Calculated properties

- K₂MoO(O₂)F₄ [Cmc2₁, no. 36]: derived from HSE06, and from the study of self-trapping (r²SCAN+rVV10, with the carrier's self-interaction removed), with any spin-orbit correction calculated band gap, with any spin-orbit shift, less the depth of the self-trapped hole's level 1.26 eV